DFT results

With r2SCAN meta-GGA, we obtain for La2Ru3PtGe4 in P-4m2 a modulus of elasticity in shear of 72.4 GPa, a Young's modulus (Y) of 182 GPa, a lateral contraction ratio ν of 0.26, a density ρ of 9.37 g/cc, a bulk modulus −V(∂P/∂V) of 124 GPa and a universal elastic anisotropy index of 0.20.
Calculations on Ga3Cm(BO3)4 in R32 with r2SCAN meta-GGA yield a mean atoms-in-molecules (AIM) basin volume for Ga of 6.9 Å³, an average Bader volume of Cm of 16.7 Å³, a mean atoms-in-molecules (AIM) basin volume for B of 1.4 Å³ and a mean atoms-in-molecules (AIM) basin volume for O of 12.7 Å³.
Calculations on holes in BaZr(PO4)2 in P-3m1 with HSE06 + spin-orbit coupling (remark: The holes are so heavy that they may hop rather than move in bands, which the calculation assumes) yield a thermopower S with 1e+18 carriers/cm³ at 600 K of 865 μV/K, a thermopower S with 1e+19 carriers/cm³ at 600 K of 666 μV/K, a thermopower S with 1e+20 carriers/cm³ at 600 K of 468 μV/K and a thermopower S with 1e+21 carriers/cm³ at 600 K of 269 μV/K.
With r2SCAN meta-GGA, we obtain for Sr2Pd3Zn6 in P-62m a shortest Zn–Zn bond length of 2.54 Å, a Pd–Zn nearest-neighbor distance of 2.55 Å and a Sr–Pd nearest-neighbor distance of 3.19 Å.
Calculations on F on O's site in CaGeSiO5 in C2/c (site 4e at 0 0.07 0.25, in the growth that favours it most) with r2SCAN with HSE06 band edges yield an E_f(q = +1, EF = E_VBM) of -2.31 eV and an E_f(q = -1, EF = E_VBM) of 7.09 eV.
Calculations on Al4NP2Sb in P-4m2 (-1.6% isotropic strain within the (110) plane) with r2SCAN+SOC yield a computed E_gap of 0.6 eV.
Calculations on Ti3Ni2Pd2As4 in Pm with r2SCAN meta-GGA yield an avg. Bader charge (Ti) of 1.47 e, an avg. Bader charge (Ni) of -0.18 e, an avg. Bader charge (Pd) of -0.45 e and an avg. Bader charge (As) of -0.79 e.
With r2SCAN+rVV10, we obtain for a-Ta0.31Ge0.3Si0.24Nb0.15Ox (remark: a learned potential made the glass; the cells have voids) a density ρ of 4.61 g/cc.